Computed values

formula & symmetry & system & functional & remark & result \\
\hline
MgHfMoO$_6$ & #102 & V$_{\mathrm{O}}$, 4c position, (x, y, z) = (0.21, 0.21, 0.17) & r2SCAN with HSE06 band edges & further charges may be stable & emission width at 300 K (hole capture at charge +1) 0.65 eV \\
Sr$_6$ScAl(BO$_3$)$_6$ & #148 & Be$_{\mathrm{B}}$ & r2SCAN with HSE06 band edges & - & emission width at 300 K (electron capture at charge 0) 0.66 eV \\